Computed values

With DFT (r2SCAN), we obtain for rhombohedral LiErSeS (R3m) a distance to the next valence band of 0.00 eV.

With DFT (r2SCAN), we obtain for trigonal ordered Mg0.2Zn0.8O (P3m1) a highest phonon frequency of 648 cm-1, a highest longitudinal phonon frequency at gamma of 648 cm-1, a mean phonon frequency of 336 cm-1, a Debye temperature of the mean phonon frequency of 644 K, a widest phonon gap of 0 cm-1 and a zero point energy of 62.4 meV/atom.